First-principles data

compound & space group & system & functional & remark & result \\
\hline
YIn(PO4)2 & I-4m2, no. 119 & - & r2SCAN meta-GGA & - & E_hull 28 meV per atom; cohesive energy 5.75 eV atom⁻¹; density 4.73 g cm⁻³ \\
C15H14Br2O4 & P-1, no. 2 & - & r2SCAN+rVV10 & - & number of electrons in occupied 2p states per C atom 2.7; mean energy of the filled carbon 2p states measured from the valence band edge -5.45 eV; number of electrons in occupied 1s states per H atom 0.7; mean energy of the filled hydrogen 1s states measured from the valence band edge -5.43 eV; number of electrons in occupied 2p states per O atom 4.4; mean energy of the filled oxygen 2p states measured from the valence band edge -4.40 eV \\
Sr2V(BO3)2 & R-3m, no. 166 & - & r2SCAN+U & - & average spin moment per V atom including induced moments 3 μ_B \\
Pd6AuPt & P4/mmm, no. 123 & - & r2SCAN meta-GGA & - & elastic stiffness constant C33 225.5 GPa; elastic stiffness constant C44 70.15 GPa; Hill-averaged Poisson ratio 0.390; longitudinal sound velocity v_l (polycrystalline) 4.235 km/s; transverse sound velocity v_t of the polycrystalline aggregate 1.798 km/s; Debye temperature from elastic constants 244.0 K \\
LaMg5Ni & Cmcm & - & r2SCAN meta-GGA & - & incompressibility 47 GPa \\
melt-quenched amorphous Ge36Sb26Se38 & - & - & r2SCAN+rVV10 & a learned potential made the glass & density 5.19 g cm⁻³ \\
ScPSe3S & P-1 & - & r2SCAN meta-GGA & - & r2SCAN-calculated gap in the absence of spin-orbit effects 1.33 eV \\
BaCaMgAsP & Cmc21 & C on As's site & r2SCAN+rVV10 with HSE06 band edges & - & number of unpaired electrons (q = +1) 2; number of unpaired electrons (q = 0) 1; number of unpaired electrons (q = -1) 0.00 \\
C2A & Fmmm, no. 69 & - & r2SCAN+SOC & - & spin splitting of the valence band 0.00 meV; linear spin-splitting coefficient for holes 0.00 eV Å; conduction-electron spin splitting 0.00 meV; conduction-band spin-splitting coefficient α 0.00 eV Å \\
ZrNiRhSi2 & I-4m2, no. 119 & - & r2SCAN meta-GGA & - & magnitude of e²qQ/h at the Ni site 4.59 MHz; highest-frequency Ni NQR line 2.30 MHz; EFG V_zz (Rh) 0.17 ×10²¹ V/m²; (V_xx − V_yy)/V_zz at the Rh site 0.40; EFG V_zz (Si) -0.91 ×10²¹ V/m²; (V_xx − V_yy)/V_zz at the Si site 0.06 \\
Hf3Co2Zn3(11-20) slab & P-62m, no. 189 & - & r2SCAN meta-GGA & - & surface formation energy 1.93 J m-2 \\
CuAgCdGeS3Se & P1, no. 1 & - & PET-OMat-S (machine-learned potential) & - & mean atomic volume 22.7 Å3/atom \\